We ran Boltzmann equation in r2SCAN+U on Cu2Sr3O5 in Immm and found that its share of the lattice thermal conductivity that is tunnelling between modes at 300 K by the Boltzmann equation in r2SCAN+U is 5.53 % and its mean width of the phonons, as a share of their frequency, at 300 K by the Boltzmann equation in r2SCAN+U is 2.27 %.
We ran Boltzmann equation in r2SCAN+U on ZnCr2O4 in Fd-3m and found that its share of the lattice thermal conductivity that is tunnelling between modes at 300 K by the Boltzmann equation in r2SCAN+U is 1.00 % and its mean width of the phonons, as a share of their frequency, at 300 K by the Boltzmann equation in r2SCAN+U is 0.50 %.